Formula, Space group, Functional, Result
intermetallic LaZn11Ga, C2/m, DFT (r2SCAN), bare conduction-electron plasma energy E_p 5.63 eV; minimum unscreened plasma energy over polarizations 5.00 eV; energy of the lowest plasmon mode 12.39 eV; −ε′/ε″ (633 nm) 0.41; solar absorptance at zero transmittance 29 %; T_lum (film thickness 10 nm) 10 %
intermetallic BaCaPtAl, R3m, r2SCAN+rVV10, bare conduction-electron plasma energy E_p 3.20 eV; minimum unscreened plasma energy over polarizations 1.87 eV; energy of the lowest plasmon mode 6.76 eV; −ε′/ε″ (633 nm) 0.95; solar absorptance at zero transmittance 39 %; T_lum (film thickness 10 nm) 46 %
intermetallic Sc2PtZn2, Cmmm, DFT (r2SCAN), bare conduction-electron plasma energy E_p 4.97 eV; minimum unscreened plasma energy over polarizations 3.55 eV; energy of the lowest plasmon mode 12.45 eV; −ε′/ε″ (633 nm) 0.41; solar absorptance at zero transmittance 40 %; T_lum (film thickness 10 nm) 37 %
LaZn12, I4/mmm, DFT (r2SCAN), bare conduction-electron plasma energy E_p 5.49 eV; minimum unscreened plasma energy over polarizations 4.75 eV; energy of the lowest plasmon mode 12.32 eV; −ε′/ε″ (633 nm) 0.26; solar absorptance at zero transmittance 30 %; T_lum (film thickness 10 nm) 10 %
intermetallic Ni8Zn, I4/mmm, DFT (r2SCAN), bare conduction-electron plasma energy E_p 5.81 eV; energy of the lowest plasmon mode 11.19 eV; −ε′/ε″ (633 nm) 0.57; solar absorptance at zero transmittance 28 %; T_lum (film thickness 10 nm) 22 %; width of the hyperbolic region 0.00 eV
hafnium tantalum nickel phosphide (HfTaNiP), P21/m, DFT (r2SCAN), bare conduction-electron plasma energy E_p 3.87 eV; minimum unscreened plasma energy over polarizations 2.68 eV; energy of the lowest plasmon mode 20.34 eV; solar absorptance at zero transmittance 49 %; T_lum (film thickness 10 nm) 28 %; width of the hyperbolic region 0.00 eV
strontium gallium bismuth arsenide (Sr2GaBiAs), P21/m, r2SCAN+rVV10, bare conduction-electron plasma energy E_p 2.34 eV; minimum unscreened plasma energy over polarizations 0.68 eV; energy of the lowest plasmon mode 11.76 eV; solar absorptance at zero transmittance 64 %; T_lum (film thickness 10 nm) 47 %; width of the hyperbolic region 0.24 eV
Hf4GaC2, Cmcm, DFT (r2SCAN), bare conduction-electron plasma energy E_p 3.68 eV; minimum unscreened plasma energy over polarizations 2.69 eV; energy of the lowest plasmon mode 19.22 eV; solar absorptance at zero transmittance 52 %; T_lum (film thickness 10 nm) 33 %; width of the hyperbolic region 0.00 eV
intermetallic Sr3Ag2Al7, R-3m, DFT (r2SCAN), bare conduction-electron plasma energy E_p 4.52 eV; minimum unscreened plasma energy over polarizations 3.67 eV; energy of the lowest plasmon mode 11.94 eV; −ε′/ε″ (633 nm) 0.37; solar absorptance at zero transmittance 36 %; T_lum (film thickness 10 nm) 23 %
SrBa4Sb3O12, Im-3m, DFT (r2SCAN), bare conduction-electron plasma energy E_p 2.00 eV; energy of the lowest plasmon mode 0.97 eV; onset of interband transitions 4.14 eV; width of the transparency window above the plasmon 3.18 eV; solar absorptance at zero transmittance 84 %; T_lum (film thickness 10 nm) 96 %
intermetallic TaNb2Rh3, P4/mmm, DFT (r2SCAN), bare conduction-electron plasma energy E_p 7.15 eV; minimum unscreened plasma energy over polarizations 6.87 eV; energy of the lowest plasmon mode 10.02 eV; solar absorptance at zero transmittance 34 %; T_lum (film thickness 10 nm) 13 %; width of the hyperbolic region 0.00 eV
intermetallic ZrCrMn, Imma, DFT (r2SCAN), bare conduction-electron plasma energy E_p 3.38 eV; minimum unscreened plasma energy over polarizations 2.99 eV; energy of the lowest plasmon mode 8.55 eV; solar absorptance at zero transmittance 42 %; T_lum (film thickness 10 nm) 20 %; width of the hyperbolic region 0.00 eV
AlGa2PdSc3Ge2, Amm2, DFT (r2SCAN), bare conduction-electron plasma energy E_p 3.07 eV; minimum unscreened plasma energy over polarizations 2.61 eV; energy of the lowest plasmon mode 15.43 eV; solar absorptance at zero transmittance 47 %; T_lum (film thickness 10 nm) 20 %; width of the hyperbolic region 0.00 eV
Y2NiGa8, P4/mmm, DFT (r2SCAN), bare conduction-electron plasma energy E_p 5.37 eV; minimum unscreened plasma energy over polarizations 3.85 eV; energy of the lowest plasmon mode 14.54 eV; −ε′/ε″ (633 nm) 0.19; solar absorptance at zero transmittance 32 %; T_lum (film thickness 10 nm) 14 %
intermetallic Sc3Ag2Sn, Cmmm, DFT (r2SCAN), bare conduction-electron plasma energy E_p 3.96 eV; energy of the lowest plasmon mode 12.74 eV; solar absorptance at zero transmittance 49 %; T_lum (film thickness 10 nm) 34 %; width of the hyperbolic region 0.00 eV; mean imaginary dielectric constant ε₂ due to interband transitions at wavelengths of 800 to 2500 nm 19
palladium gold telluride (PdAuTe4), C2/m, r2SCAN+rVV10, bare conduction-electron plasma energy E_p 5.34 eV; minimum unscreened plasma energy over polarizations 3.69 eV; energy of the lowest plasmon mode 16.85 eV; −ε′/ε″ (633 nm) 1.3; solar absorptance at zero transmittance 23 %; T_lum (film thickness 10 nm) 23 %
tungsten nickel germanide (WNi12Ge3), P4/mmm, DFT (r2SCAN), bare conduction-electron plasma energy E_p 2.44 eV; minimum unscreened plasma energy over polarizations 1.37 eV; energy of the lowest plasmon mode 18.37 eV; −ε′/ε″ (633 nm) 0.37; solar absorptance at zero transmittance 36 %; T_lum (film thickness 10 nm) 18 %
intermetallic YScRuRh, P4mm, DFT (r2SCAN), bare conduction-electron plasma energy E_p 5.56 eV; minimum unscreened plasma energy over polarizations 5.46 eV; energy of the lowest plasmon mode 10.97 eV; −ε′/ε″ (633 nm) 0.20; solar absorptance at zero transmittance 41 %; T_lum (film thickness 10 nm) 37 %
mercury uranium chloride (Hg2UCl5), I4/mmm, r2SCAN+rVV10, bare conduction-electron plasma energy E_p 2.97 eV; minimum unscreened plasma energy over polarizations 0.18 eV; energy of the lowest plasmon mode 2.76 eV; width of the transparency window above the plasmon 0.63 eV; solar absorptance at zero transmittance 64 %
intermetallic CaMg4Ag2, Cmmm, DFT (r2SCAN), bare conduction-electron plasma energy E_p 6.69 eV; minimum unscreened plasma energy over polarizations 6.25 eV; energy of the lowest plasmon mode 9.36 eV; −ε′/ε″ (633 nm) 2.0; solar absorptance at zero transmittance 15 %; T_lum (film thickness 10 nm) 37 %
Heusler AlMnPd2, -, DFT (r2SCAN), bare conduction-electron plasma energy E_p 7.38 eV; energy of the lowest plasmon mode 15.39 eV; −ε′/ε″ (633 nm) 0.77; solar absorptance at zero transmittance 32 %; T_lum (film thickness 10 nm) 46 %; mean imaginary dielectric constant ε₂ due to interband transitions at wavelengths of 800 to 2500 nm 7.1
ScPd9Cu2, P4/mmm, DFT (r2SCAN), bare conduction-electron plasma energy E_p 4.43 eV; minimum unscreened plasma energy over polarizations 4.06 eV; energy of the lowest plasmon mode 8.33 eV; −ε′/ε″ (633 nm) 0.50; solar absorptance at zero transmittance 33 %; T_lum (film thickness 10 nm) 24 %
scandium ruthenium germanide (Sc4Ru7Ge6), Im-3m, DFT (r2SCAN), bare conduction-electron plasma energy E_p 2.26 eV; solar absorptance at zero transmittance 45 %; T_lum (film thickness 10 nm) 19 %; mean imaginary dielectric constant ε₂ due to interband transitions at wavelengths of 800 to 2500 nm 34
calcium zinc germanide (Ca2Zn2Ge3), Cmcm, DFT (r2SCAN), bare conduction-electron plasma energy E_p 2.80 eV; minimum unscreened plasma energy over polarizations 1.99 eV; energy of the lowest plasmon mode 14.05 eV; solar absorptance at zero transmittance 47 %; T_lum (film thickness 10 nm) 20 %; width of the hyperbolic region 0.00 eV
SrIr4Si2, P42/mnm, DFT (r2SCAN), bare conduction-electron plasma energy E_p 3.34 eV; minimum unscreened plasma energy over polarizations 2.94 eV; energy of the lowest plasmon mode 16.40 eV; solar absorptance at zero transmittance 47 %; T_lum (film thickness 10 nm) 20 %; width of the hyperbolic region 0.00 eV
V2WAl, P4/mmm, DFT (r2SCAN), bare conduction-electron plasma energy E_p 3.54 eV; minimum unscreened plasma energy over polarizations 3.29 eV; energy of the lowest plasmon mode 20.12 eV; solar absorptance at zero transmittance 42 %; T_lum (film thickness 10 nm) 15 %; width of the hyperbolic region 0.00 eV
Fe3Si (triiron silicide), Pm-3m, DFT (r2SCAN), bare conduction-electron plasma energy E_p 5.49 eV; energy of the lowest plasmon mode 20.14 eV; −ε′/ε″ (633 nm) 0.18; solar absorptance at zero transmittance 39 %; T_lum (film thickness 10 nm) 20 %; mean imaginary dielectric constant ε₂ due to interband transitions at wavelengths of 800 to 2500 nm 27
LaRh2Cu2B, Cmm2, DFT (r2SCAN), bare conduction-electron plasma energy E_p 3.73 eV; minimum unscreened plasma energy over polarizations 2.46 eV; energy of the lowest plasmon mode 11.81 eV; −ε′/ε″ (633 nm) 0.04; solar absorptance at zero transmittance 41 %; T_lum (film thickness 10 nm) 24 %
strontium yttrium zirconium arsenide (Sr2YZrAs4), P2/m, r2SCAN+rVV10, bare conduction-electron plasma energy E_p 2.77 eV; minimum unscreened plasma energy over polarizations 2.19 eV; energy of the lowest plasmon mode 15.32 eV; solar absorptance at zero transmittance 62 %; T_lum (film thickness 10 nm) 44 %; width of the hyperbolic region 0.00 eV
lanthanum copper gallium silicide (La2Cu4GaSi3), P-4m2, DFT (r2SCAN), bare conduction-electron plasma energy E_p 4.80 eV; minimum unscreened plasma energy over polarizations 3.79 eV; energy of the lowest plasmon mode 14.51 eV; solar absorptance at zero transmittance 44 %; T_lum (film thickness 10 nm) 28 %; width of the hyperbolic region 0.00 eV
ordered Hf0.75Ti0.25Rh, P4/mmm, DFT (r2SCAN), bare conduction-electron plasma energy E_p 5.13 eV; minimum unscreened plasma energy over polarizations 3.70 eV; energy of the lowest plasmon mode 12.16 eV; −ε′/ε″ (633 nm) 0.14; solar absorptance at zero transmittance 41 %; T_lum (film thickness 10 nm) 42 %
barium calcium platinum boride (BaCa2Pt7B2), R-3m, DFT (r2SCAN), bare conduction-electron plasma energy E_p 3.14 eV; minimum unscreened plasma energy over polarizations 2.73 eV; energy of the lowest plasmon mode 16.57 eV; −ε′/ε″ (633 nm) 0.39; solar absorptance at zero transmittance 40 %; T_lum (film thickness 10 nm) 29 %